According to r2SCAN with HSE06 band edges, an Os3Ni gate on Al2O3 (remark: a learned potential made the glass; doubtful) has a p-type Schottky barrier height of 3.88 eV.
According to r2SCAN with HSE06 band edges, Ga3Zr on amorphous HfO2 (remark: a learned potential made the glass; doubtful) has a p-type Schottky barrier height of 4.09 eV.
At the r2SCAN+rVV10 with HSE06 band edges level, Fd-3m LaMg2(110) on I-43d Bi4Ge3O12(110) (remark: this method failed a lab check: a barrier's change between two metals on one substrate) shows a p-type Schottky barrier height of 3.58 eV.
According to r2SCAN with HSE06 band edges, a crystalline WZrC2 gate on ZrO2, interfacial oxygen 2 nm⁻² (remark: a learned potential made the glass; doubtful) has a p-type Schottky barrier height of 3.337 eV.
At the r2SCAN with HSE06 band edges level, largely disordered La3Ir on amorphous ZrO2 with 7 O/nm² between them (remark: a learned potential made the glass; doubtful) shows a p-type Schottky barrier height of 4.402 eV.
At the r2SCAN with HSE06 band edges level, an AlSr gate on ZrO2 (remark: a learned potential made the glass; doubtful) shows a p-type Schottky barrier height of 4.426 eV.
At the r2SCAN+rVV10 with HSE06 band edges level, TiO(20-1) [C2/m] on CsPbBr3(100) [Pm-3m] (remark: this method failed a lab check: a barrier's change between two metals on one substrate) shows a p-type Schottky barrier height of 0.74 eV.
According to r2SCAN with HSE06 band edges, a Pt3Ni gate on HfO2 (remark: a learned potential made the glass; doubtful) has a p-type Schottky barrier height of 2.898 eV.
At the r2SCAN with HSE06 band edges level, a largely disordered NiSc gate on ZrO2, interfacial oxygen 4.5 nm⁻² (remark: a learned potential made the glass; doubtful) shows a p-type Schottky barrier height of 4.334 eV.
According to r2SCAN with hybrid band edges, the interface between P0.7Si0.3O2.35 and 4H-SiC (remark: a learned potential made the glass) has a barrier height for holes going from 4H-SiC to P0.7Si0.3O2.35 of 1.81 eV.
According to r2SCAN with HSE06 band edges, a largely disordered LuY gate on ZrO2 (remark: a learned potential made the glass; doubtful) has a p-type Schottky barrier height of 4.361 eV.
According to r2SCAN with HSE06 band edges, a Pb3Zn gate on HfO2 (remark: a learned potential made the glass; doubtful) has a p-type Schottky barrier height of 3.855 eV.